Computed values

crystal, symmetry, theory, "phonon-limited resistivity at 77 K by Ziman's formula in r2SCAN, with any correction for spin-orbit coupling [μΩ cm]"
HfZrN2, P4/mmm, "the Boltzmann equation for a metal (r²SCAN, scaled by Ziman's formula, with PBEsol's spin-orbit correction)", 1.83
ThPd5Ag2, I4/mmm, "the Boltzmann equation for a metal (r²SCAN, scaled by Ziman's formula, with PBEsol's spin-orbit correction)", 3.14